When TeS (P63mc) is calculated with r²SCAN, the unit-cell volume (4 atoms) is 159.2 Å³.

We ran r²SCAN+D3(BJ) on Li2ZnI4 (Cmmm) and found that its unit-cell volume is 405.7 Å³ and its number of formula units Z is 2.

When cubic CaGeO3 perovskite (Pm-3m) is calculated with PBEsol, the unit-cell volume is 52.32 Å³ and the number of formula units Z is 1.

We ran MS0 on tetragonal Ta2MoC2Si (I4mm) and found that its unit-cell volume is 159.6 Å³ and its number of atoms in the cell is 12.

When tetragonal Ta4AlW5 (P4/mmm) is calculated with PET-OMat-S (machine-learned potential), the unit-cell volume (Z = 1) is 168.0 Å³.

We ran r²SCAN+rVV10 on tetragonal In2GeIBrCl2 (I4mm) and found that its unit-cell volume is 444.4 Å³ and its number of formula units Z is 2.

When hexagonal BiTeCl (P6_3mc) is calculated with r²SCAN+rVV10, the unit-cell volume (Z = 2) is 198.2 Å³ and the volume per atom is 33.03 Å³.

When Ca2SF2 (P-3m1) is calculated with r²SCAN+D4, the unit-cell volume (Z = 1) is 85.68 Å³ and the volume per atom is 17.14 Å³.

We ran r²SCAN on tetragonal La16RuPd31B32C16 (I-42m) and found that its unit-cell volume is 2579 Å³, its number of formula units Z is 2 and its volume per atom is 13.43 Å³.

When CsDySeS (P63mc) is calculated with r²SCAN+rVV10, the unit-cell volume (8 atoms) is 240.0 Å³.

We ran r²SCAN+D3(BJ) on triclinic Cd3Br4Cl2 (P-1) and found that its unit-cell volume is 249.1 Å³, its number of atoms in the cell is 9 and its volume per atom is 27.68 Å³.

When tetragonal Zr4CuZn (P4/mcc) is calculated with r²SCAN, the unit-cell volume is 233.9 Å³ and the number of formula units Z is 2.

We ran r²SCAN+rVV10 on orthorhombic Na2LiAuTe2 (Ibam) and found that its unit-cell volume (Z = 4) is 678.2 Å³.

We ran r²SCAN on monoclinic K2Mg2O3 (P2_1/c) and found that its unit-cell volume (14 atoms) is 209.9 Å³ and its volume per atom is 14.99 Å³.

We ran BEEF-vdW on trigonal LaPtSb (P3m1) and found that its unit-cell volume is 78.12 Å³ and its number of formula units Z is 1.

When rhombohedral BiFeO3 (R3m) is calculated with r²SCAN, the unit-cell volume (hexagonal axes, Z = 3) is 193.1 Å³.